DFT results

We ran r2SCAN+rVV10 with HSE06 band edges on a tellurium-on-iodine substitution (Te(I)) in rhombohedral SbI3 (remark: further charges may be stable) and found that its ZPL energy for electron capture by the 0 charge state is 1.88 eV, its Franck-Condon shift dFC for capture of an electron by a center of charge 0 is 0.45 eV, its average phonon energy ⟨ħω⟩ for electron trapping at a defect of charge 0 is 16 meV, its lower limit on the Huang–Rhys factor for electron capture by a center of charge 0 is 28.6, its classical activation energy for non-radiative electron capture by a centre of charge 0 is 1.13 eV and its luminescence peak if a centre of charge 0 captures an electron radiatively is 1.43 eV.
When triclinic GaPO3Se in #1 is calculated with r2SCAN, the formation energy from the elements is -1.76 eV atom⁻¹.
When trigonal Ba2SrTe3 in #164 (at 300 K) is calculated with r2SCAN+rVV10, the κL is 6.4 W/(m K), the lattice contribution to thermal conductivity in the isotopically pure limit is 6.6 W/(m K), the lattice thermal conductivity including grain-boundary scattering (100 nm grains) is 4.6 W/(m K), the lattice thermal diffusivity (D_lat) is 6.5 mm²/s, the volumetric specific heat at constant volume is 0.99 MJ/(m³ K) and the Cv-weighted anharmonic phonon linewidth as % of frequency is 0.88.
When orthorhombic SiSe in #36 is calculated with rev-vdW-DF2, the D_calc is 3.66 g/cc and the formation energy ΔEcp relative to the most competing phases is 37 meV atom⁻¹.
We ran PBEsol on trigonal RbLiGeF6 in #149 and found that its average electron effective mass is 0.70 m_0.
When cubic CoNi3Se4 in #215 (-1.5% biaxial strain in the (110) plane) is calculated with LDA, the atomic volume is 16.6 Å³ per atom.
We ran r2SCAN on orthorhombic ZrPdAs in #59 and found that its free-carrier plasma frequency is 1.75 eV, its RMS Fermi velocity is 2.38 ×10⁵ m/s, its figure of merit ρ0λ is 42.3 ×10⁻¹⁶ Ω m², its lowest Drude plasma frequency is 1.43 eV, its largest intraband plasma frequency is 2.18 eV and its ρλ product along the best axis is 29.8 ×10⁻¹⁶ Ω m².
When Ca2RuIrO6 in P21/c is calculated with HSE06, the formation energy from the elements is -1.80 eV atom⁻¹.
When δ′-Ti2N (at 300 K) is calculated with r2SCAN (remark: metallic, and in good metals electrons carry most of the heat; the lattice part leaves out scattering by electrons, so may be too high), the κe (Wiedemann–Franz, 300 K) is 19 W/(m K), the κL is 47 W/(m K), the lattice contribution to thermal conductivity in the isotopically pure limit is 51 W/(m K), the lattice thermal conductivity including grain-boundary scattering (100 nm grains) is 22 W/(m K), the lattice thermal diffusivity (D_lat) is 19 mm²/s, the volumetric specific heat at constant volume is 2.52 MJ/(m³ K) and the Cv-weighted anharmonic phonon linewidth as % of frequency is 0.40.
We ran r2SCAN on orthorhombic BaSbO2I in #63 and found that its incompressibility is 39 GPa.
When a strontium-on-silver substitution (Sr(Ag)) in orthorhombic BaYAgSe3 in #63 (in the growth that favours it most) is calculated with r2SCAN+rVV10 with HSE06 band edges, the formation energy ΔEf with the Fermi level at the center of the bandgap is 3.12 eV.
When trigonal BaAcPd2P2 in #164 is calculated with r2SCAN, the Pd 4d-band center vs. EF (occupied states) is -3.07 eV, the P 3p orbital occupancy per atom is 4.0 and the P 3p-band center vs. EF (occupied states) is -2.73 eV.
We ran HSE06 on tetragonal Zn2SiO4 in #122 and found that its formation energy from the elements is -2.18 eV atom⁻¹. Experiment gives Zn2SiO4 (willemite, R-3) a formation enthalpy of -1636.5 kJ/mol, or -2.4231 eV/atom (298 K).
We ran r2SCAN on trigonal Ca3Cd2Cu2As4 in #164 and found that its calculated electronic band gap is 0.54 eV.
When triclinic W2O2(PO4)(P2O7) in #2 is calculated with r2SCAN+U, the μ_0M_s is 0.045 T.
When cubic NaAc4Co3O12 in #204 is calculated with r2SCAN+U, the atomic volume is 12.2 Å³ per atom.